compound; symmetry; case; experiment; functional; remark; result
RbCeNiF6; P-31c; -; -; HSE06; -; theoretical band gap 4.29 eV
4H-gallium mononitride; -; temperature: 300; GaN (wurtzite, P63mc): thermal conductivity = 225 W/(m K) (along c, low defect density, natural isotopes); r2SCAN; -; lattice thermal conductivity along c at 300 K by the Boltzmann equation in r2SCAN 162.67 W/(m K)
Mg4TeSe3; R3m; -; -; r2SCAN and r2SCAN+rVV10; -; "refractive indices for light polarised (across c) 2.118; refractive indices for light polarised (along c) 2.111"
SrCaCuAu; Amm2; -; -; r2SCAN; metallic, and in good metals electrons carry most of the heat; "electronic thermal conductivity by Wiedemann Franz at 300 K 44 W/(m K); bulk over shear modulus 2.16; longitudinal sound speed 3.29 km/s; transverse sound speed 1.76 km/s; mean sound speed 1.97 km/s; Debye temperature 196 K; minimum lattice thermal conductivity 0.42 W/(m K)"
FeIn2SbO7; Imma; -; -; r2SCAN+U; -; "electrons per atom (filled shells, Fe 3d) 5.6; band centre from the valence band top (filled shells, Fe 3d) -5.82 eV; electrons per atom (filled shells, In 5s) 0.6; band centre from the valence band top (filled shells, In 5s) -5.67 eV; electrons per atom (filled shells, In 5p) 0.7; band centre from the valence band top (filled shells, In 5p) -4.05 eV"
LaPt2P2; P4/nmm; -; -; r2SCAN; -; "permittivity at 633 nm (ε1) 3.7; permittivity at 633 nm (ε2) 15"
Ca2Sc3S6; C2/m; -; -; r2SCAN; -; "shear modulus 45.9 GPa; Young's modulus 112 GPa; Poisson ratio 0.22; density 2.87 g/cm³; hydrostatic bulk modulus 67.0 GPa; universal anisotropy index 0.36"
CsRbGa2As2O7; Imm2; -; -; r2SCAN; -; theoretical least direct gap 4.07 eV
Ho6Mn23; Fm-3m; -; -; r2SCAN; -; electrons outside the atoms per formula unit 0.13
Ga3AlAs3N; Pmm2; -; -; PET-OMat-S (machine-learned potential); -; lowest optical phonon at the zone centre (negative if imaginary) 61.60 cm⁻¹
DyCuW2O8; P-1; valence-band holes; -; r2SCAN+SOC; The undoped crystal's own electrons and holes change the coefficient by 10 μV/K or more up to 10¹⁸ per cm³ at 900 K, and the second set's often at heavier doping and lower temperature too. Those values hang on the gap, and on giving electrons and holes the same relaxation time. r2SCAN usually makes a gap too narrow. In the DFT code and without spin-orbit coupling, HSE06 gives these bands a gap of 2.37 eV; "highest power factor over relaxation time (300 K) 7.0 ×10¹⁰ W/(m K² s); highest power factor over relaxation time (600 K) 11 ×10¹⁰ W/(m K² s); highest power factor over relaxation time (900 K) 10 ×10¹⁰ W/(m K² s)"
Na3La3PaS8; R-3m; -; -; r2SCAN+rVV10; -; hole mass (in the ab plane) 41 m_e
YNiGe2; Cmcm; (111) surface, no spin; -; r2SCAN; -; work function 4.20 eV
GaAlS3; Cc; uniaxial strain ∥ [001]: +1.5%; -; r2SCAN+D3(BJ)-ATM; -; "energy relative to the unstrained cell 1.341 meV/atom; uniaxial stress, positive in tension 1.329 GPa"
CdBeTe2; I-42d; -; -; r2SCAN+rVV10; -; "field gradient Vzz (Te) 2.32 ×10²¹ V/m²; field gradient's asymmetry (Te) 0.86"
RhOF; Pmmn; -; -; r2SCAN+rVV10 shifted to the HSE06 gap; -; "theoretical onset above band gap 0.00 eV; onset of direct absorption at 10 per μm 2.13 eV; direct absorption at 589 nm 0.00 per μm; efficiency of an ideal solar cell 0.5 μm thick by direct absorption 20.5 %"
LiLa2FeO6; R-3; (10-11) surface plane; -; r2SCAN; -; surface energy 1.11 J/m²
CaMgYWO6; Cm; -; -; PBEsol; -; volume 12.4 Å³ per atom
SiO2 (silicon(IV) oxide); Pna2_1; -; SiO2 (hexagonal quartz-like): density = 2.65 g/cm³; r2SCAN; -; "lattice constant a 5.047 Å; lattice constant b 6.974 Å; lattice constant c 5.011 Å; density 2.262 g/cm³; mean distance to the nearest neighbour 1.612 Å"
MgRuGa; Amm2; -; -; r2SCAN; -; resistivity times mean free path along worst axis 16.0 ×10⁻¹⁶ Ω m²
1T-niobium(IV) sulfide; -; C(S), 12.5% C doping; -; rVV10; -; density of states within about 0.4 eV of the Fermi level 0.386 states/eV per atom
Ta2WCo; Fm-3m; on the lattice of Ta2WRu; -; PBEsol; -; lowest optical phonon at the zone centre (negative if imaginary) 143.3 cm⁻¹
Dy4GaSbS9; Aea2; at the r²SCAN equilibrium geometry; band gap = 2.58 eV (orthorhombic); PBEsol-1/2; 4f levels left out; theoretical band gap 3.27 eV
Sr2PtO3; Imm2; (010) surface plane; -; r2SCAN+rVV10; -; surface energy 0.90 J/m²